{"compound": "ZrIrCu", "space_group": "Cmcm, #63", "system": "at 20 GPa", "method": "PBEsol", "lowest zone-centre optic mode frequency (negative when imaginary) [cm^-1]": 96.27}
{"compound": "Cr2CoB2", "space_group": "Immm", "method": "r2SCAN", "mean interband ε″ (800–2500 nm)": 51}
{"compound": "LaMnAlO4", "space_group": "P1, #1", "method": "r2SCAN+U", "ΔEf [eV per atom]": -3.15}
{"compound": "Mg6AuGa2", "space_group": "Immm, #71", "method": "r2SCAN", "imaginary part of the dielectric constant due to interband transitions at 0.5 eV": 122, "imaginary part of the dielectric constant due to interband transitions at 0.75 eV": 73, "imaginary part of the dielectric constant due to interband transitions at 1 eV": 41, "imaginary part of the dielectric constant due to interband transitions at 1.25 eV": 27, "imaginary part of the dielectric constant due to interband transitions at 1.5 eV": 17, "imaginary part of the dielectric constant due to interband transitions at 2 eV": 6.2}
{"compound": "PdZr2", "space_group": "I4/mcm, #140", "method": "r2SCAN+SOC", "density of states N(E) averaged over approximately EF ± 0.2 eV [states/eV per atom]": 1.073}
{"compound": "amorphous Si76Zr24 oxynitride with 76% N", "method": "r2SCAN+rVV10", "remark": "a learned potential made the glass", "ρ [g/cm³]": 3.703, "E [GPa]": 188.975, "mean cation coordination number": 4.508, "mean nearest-neighbour bond distance [angstrom]": 1.884, "ΔE_form [eV per atom]": -1.632}
{"compound": "Sr5CaAl2O8F2", "space_group": "Fmm2, #42", "system": "p-type transport", "method": "r2SCAN + spin-orbit coupling", "Seebeck coefficient at 900 K and a carrier concentration of 1e+18 cm⁻³ [uV/K]": 791, "Seebeck coefficient at 900 K and a carrier concentration of 1e+19 cm⁻³ [uV/K]": 592, "Seebeck coefficient at 900 K and a carrier concentration of 1e+20 cm⁻³ [uV/K]": 394, "Seebeck coefficient at 900 K and a carrier concentration of 1e+21 cm⁻³ [uV/K]": 197}
{"compound": "AlSb(110)/YN(100)", "method": "r2SCAN+rVV10 with HSE06 band edges", "valence band offset (AlSb relative to YN) [eV]": 0.946, "conduction band offset (AlSb relative to YN) [eV]": 1.44}
{"compound": "fluorite-type SrCl2", "space_group": "Fm-3m", "experiment": "electronic permittivity = 2.72 (fluorite), refractive index = 1.65 (at 589 nm)", "method": "HSE06", "high-frequency dielectric constant ε∞": 2.75, "refractive index n": 1.66, "linear birefringence": 0.000, "normal-incidence reflectivity from ε∞": 0.062, "electronic contribution to the polarizability [Å³ per formula unit]": 7.40}
{"compound": "amorphous 47.9MgO–22.7Al2O3–29.4HfO2 (mol%)", "method": "r2SCAN+rVV10", "remark": "a learned potential made the glass", "ε∞": 3.27, "static dielectric constant": 12.2}
{"compound": "AgVAsO6", "space_group": "C2/c", "system": "at 600 K", "method": "r2SCAN", "frequency at 50% cumulative lattice thermal conductivity for 100 nm grains [cm^-1]": 74, "frequency at 90% cumulative lattice thermal conductivity for 100 nm grains [cm^-1]": 210}
{"compound": "SrLa3Fe4O12", "space_group": "Pm, #6", "method": "r2SCAN+U", "closest Fe–O contact distance [angstrom]": 1.96, "closest La–O contact distance [angstrom]": 2.41, "closest Sr–O contact distance [angstrom]": 2.50}
{"compound": "ZnGaON", "space_group": "Pca21, #29", "system": "Ho substituting for Zn, in equilibrium with the phases into which the crystal would decompose", "method": "r2SCAN with HSE06 band edges", "remark": "further charges may be stable", "defect formation energy ΔHD,q (q = +1, EF = EV) [eV]": -0.32, "defect formation energy ΔHD,q (q = 0, EF = EV) [eV]": 2.33}
{"compound": "Ag2CuSnS4", "space_group": "I-4, #82", "system": "Al substituting for Sn, 1 in 4", "method": "AM05", "density of states N(E) averaged over approximately EF ± 0.4 eV [states/eV per atom]": 0.587}
{"compound": "MgS(100) on an InP(100) substrate", "method": "r2SCAN+rVV10", "ideal work of separation [J/m²]": 0.447, "minimum interfacial distance [angstrom]": 2.68, "interface dipole barrier [eV]": -0.701}
{"compound": "Cu3TaTe3Se", "space_group": "R3m, #160", "method": "r2SCAN+rVV10 shifted to the HSE06 gap", "n(0)": 2.94, "high-frequency dielectric constant ε∞": 8.66, "n at 589 nm": 3.42, "birefringence in the long-wavelength limit": 0.088, "double refraction for 589 nm light": 0.132, "E_onset (direct absorption, α = 1/μm) [eV]": 2.41}
{"compound": "La2PtZn3Ga4", "space_group": "P-4m2, #115", "method": "r2SCAN", "worst-axis ρ0λ [×10⁻¹⁶ Ω m²]": 18.6}
{"compound": "cubic BAs", "experiment": "density = 5.22 g/cm³", "method": "r2SCAN+rVV10", "mass density [g/cm³]": 5.23, "energy relative to competing phases [meV/atom]": 7, "cohesive energy (E_coh) [eV per atom]": 4.80}
{"compound": "Sr8AgGa2", "space_group": "Cm, #8", "method": "r2SCAN", "ΔEf [eV per atom]": -0.15}
{"compound": "La(SO4)Cl", "space_group": "P21/c, #14", "method": "r2SCAN", "centre of the most intense infrared absorption band [cm^-1]": 1141, "highest infrared intensity among the vibrational modes [km/mol]": 1025, "summed IR intensity ΣI_IR [km/mol]": 5036, "highest polar LO phonon frequency [cm^-1]": 1273}
{"compound": "double perovskite Ba2YSbO6", "method": "r2SCAN", "ΔE_hull [meV/atom]": 0.0, "cohesive energy (E_coh) [eV per atom]": 5.73, "mass density [g/cm³]": 6.44, "formation enthalpy with spin-orbit coupling [eV per atom]": -2.949}
{"compound": "Sr2Ag4Al3", "space_group": "Fmmm, #69", "method": "r2SCAN", "imaginary part of the dielectric constant due to interband transitions at 0.5 eV": 72, "imaginary part of the dielectric constant due to interband transitions at 0.75 eV": 54, "imaginary part of the dielectric constant due to interband transitions at 1 eV": 39, "imaginary part of the dielectric constant due to interband transitions at 1.25 eV": 26, "imaginary part of the dielectric constant due to interband transitions at 1.5 eV": 20, "imaginary part of the dielectric constant due to interband transitions at 2 eV": 15}
{"compound": "Bi3In4S10", "space_group": "P-1, #2", "system": "vacancy on the Bi sublattice, site 2i at 0.08 0.25 0.12", "method": "r2SCAN with HSE06 band edges", "remark": "further charges may be stable", "zero-phonon energy for hole capture at a centre of charge +2 [eV]": 0.85, "lattice relaxation energy for hole capture by the +2 charge state [eV]": 0.73, "mean phonon energy of the q → q + 1 hole-capture transition with q = +2 [meV]": 13, "lower limit of the Huang-Rhys parameter for hole capture at q = +2": 56.9, "classical activation barrier to radiationless hole capture at a centre of charge +2 [eV]": 0.01}
{"compound": "MnCo", "space_group": "Cm, #8", "method": "r2SCAN", "Mn 3d electron count per atom (filled states)": 5.7, "EF-referenced center of mass of the occupied Mn 3d partial DOS [eV]": -2.85, "Co 3d electron count per atom (filled states)": 7.8, "EF-referenced center of mass of the occupied Co 3d partial DOS [eV]": -2.53}
{"compound": "CmZr2F12", "space_group": "C2/m, #12", "method": "r2SCAN", "abs(ms) on Cm (SOC) [Bohr magnetons]": 5.52, "total spin mag. moment incl. SO coupling [μB per formula unit]": 5.79}
{"compound": "chloromagnesite (MgCl2)", "experiment": "refractive index = 1.675 (at 589 nm)", "method": "r2SCAN and r2SCAN+rVV10", "high-frequency dielectric constant ε∞": 2.76, "ionic dielectric constant": 2.43, "refractive index n": 1.66, "linear birefringence": 0.067, "normal-incidence reflectivity from ε∞": 0.062, "electronic contribution to the polarizability [Å³ per formula unit]": 5.86}
{"compound": "VCrMn2", "space_group": "P4/mmm, #123", "method": "r2SCAN", "volume [Å³ per atom]": 13.8}
{"compound": "ZrTaC", "space_group": "P3m1", "method": "r2SCAN", "N(EF) [per eV per atom]": 0.55}
{"compound": "Ti3Mn", "space_group": "Fm-3m, #225", "method": "r2SCAN", "shear modulus of elasticity [GPa]": 52, "E [GPa]": 131}
{"compound": "BaRh2", "space_group": "Fd-3m", "system": "(100) surface, ending in half a plane of Ba over 2 Rh", "method": "r2SCAN", "isotropic surface stress f (tensile positive) [N/m]": 0.8}
{"compound": "MgGa2SnAs4", "space_group": "I-42m, #121", "method": "PBEsol", "hole conductivity effective mass (directional harmonic mean) [m₀]": 0.072, "Voigt–Reuss–Hill shear modulus [GPa]": 29.14, "Hill-averaged Young's modulus [GPa]": 75.08, "elastic modulus C11 [GPa]": 83.20, "elastic modulus C12 [GPa]": 46.11}
{"compound": "Cs2PuI4Cl2", "space_group": "C2/m, #12", "method": "r2SCAN+U", "occupied I 5p band center relative to the valence band maximum [eV]": -1.02, "Cl 3p electron count per atom (filled states)": 5.4, "occupied Cl 3p band center relative to the valence band maximum [eV]": -2.20}